LaMg2VN4 [No. 31] | DFT-r2SCAN | bulk modulus B 123 GPa
WMo3Se3Te5 [P3m1], -1.5% biaxial strain in the (0001) plane | rev-vdW-DF2 | lattice parameter along the a axis 3.396 Å | c lattice constant 27.58 Å | ρ_calc 8.120 g/cm^3 | average distance from each atom to its closest neighbor 2.634 Å | min. W–1NN distance 2.716 Å | maximum first-shell bond length around tungsten 2.718 Å
calcium(100) grown on Co2FeAl(100), coincidence cell 3 | r2SCAN+rVV10 | work of separation per unit area 1.89 J m-2 | smallest cross-interface atomic separation 2.91 Å | work function difference (Ca minus Co2FeAl) -1.37 eV
SrCr10O15 [No. 64] | DFT-r2SCAN | Curie–Weiss temperature -221 K